ScMgAg in P-62m, No. 189 by DFT (r2SCAN) => ε2^inter(3 eV) 7.1, ε2^inter(5 eV) 9.0